{"compound": "Ac2CoRhO6 (actinium cobalt rhodium oxide)", "space_group": "No. 14", "method": "r²SCAN+U", "calculated insulating-spin bandgap [eV]": 2.10}
{"compound": "Na3Li2IrO6 (sodium lithium iridium oxide)", "space_group": "No. 12", "method": "r2SCAN meta-GGA", "calculated insulating-spin bandgap [eV]": 1.03}
{"compound": "Rb4CaPu3O8 (rubidium calcium plutonium oxide)", "space_group": "No. 166", "method": "r²SCAN+U", "calculated insulating-spin bandgap [eV]": 4.28}
{"compound": "Cu3MgNi4O12 (copper magnesium nickel oxide)", "space_group": "No. 204", "method": "r²SCAN+U", "calculated insulating-spin bandgap [eV]": 1.22}
{"compound": "K3Bi2MnSe6 (potassium bismuth manganese selenide)", "space_group": "No. 12", "method": "r²SCAN+rVV10", "calculated insulating-spin bandgap [eV]": 1.85}
{"compound": "K2AgU3Se8", "space_group": "Cm", "method": "r²SCAN+rVV10", "calculated insulating-spin bandgap [eV]": 1.71}
{"compound": "TiCoNiGa", "space_group": "F-43m", "method": "r2SCAN meta-GGA", "calculated insulating-spin bandgap [eV]": 0.48}
{"compound": "CsFePuS3 (cesium iron plutonium sulfide)", "space_group": "No. 11", "method": "r²SCAN+rVV10", "calculated insulating-spin bandgap [eV]": 2.72}